Calculated properties

| formula | space group | functional | remark | result |
|---|---|---|---|---|
| KZnAs | P63/mmc | HSE06+SOC | - | undoped carriers of each sign (600 K) 1.4e+14 per cm³; undoped carriers of each sign (900 K) 1.3e+16 per cm³ |
| Tl2SiSe3 | P-1, No. 2 | HSE06+SOC | - | undoped carriers of each sign (900 K) 1e+15 per cm³ |
| Sr3In2O6 | I4/mmm | r2SCAN+SOC | - | undoped carriers of each sign (900 K) 8.9e+15 per cm³ |
| BiCuP2Se6 | R-3, No. 148 | r2SCAN+SOC | The undoped crystal's own electrons and holes change the coefficient by 10 μV/K or more up to 10¹⁸ per cm³ at 900 K, and the second set's often at heavier doping and lower temperature too. Those values hang on the gap, and on giving electrons and holes the same relaxation time. r2SCAN usually makes a gap too narrow | undoped carriers of each sign (900 K) 1.5e+17 per cm³ |
| half-Heusler YAuPb | - | r2SCAN+SOC | The undoped crystal's own electrons and holes change the coefficient by 10 μV/K or more up to 10²⁰ per cm³ at 300 K, up to 10²⁰ at 600 K and up to 10²⁰ at 900 K, and the second set's often at heavier doping and lower temperature too. Those values, of which some even have their sign reversed, hang on the overlap, and on giving electrons and holes the same relaxation time. r2SCAN can close a real gap. HSE06 gives these bands no gap | undoped carriers of each sign (300 K) 6.7e+19 per cm³; undoped carriers of each sign (600 K) 1e+20 per cm³; undoped carriers of each sign (900 K) 1.5e+20 per cm³ |
| HgBeTe2 | Cm, No. 8 | HSE06+SOC | - | undoped carriers of each sign (900 K) 7.7e+15 per cm³ |
| Zn2Sn2Sb3P | C2, No. 5 | r2SCAN+SOC | The undoped crystal's own electrons and holes change the coefficient by 10 μV/K or more up to 10¹⁹ per cm³ at 600 K and up to 10¹⁹ at 900 K, and the second set's often at heavier doping and lower temperature too. Those values, of which some even have their sign reversed, hang on the gap, and on giving electrons and holes the same relaxation time. r2SCAN usually makes a gap too narrow. HSE06 gives these bands a gap of 0.55 eV | undoped carriers of each sign (300 K) 4.1e+16 per cm³; undoped carriers of each sign (600 K) 1.4e+18 per cm³; undoped carriers of each sign (900 K) 7e+18 per cm³ |
| defect chalcopyrite CdIn2Te4 | I-4, No. 82 | HSE06+SOC | - | undoped carriers of each sign (900 K) 3.5e+15 per cm³ |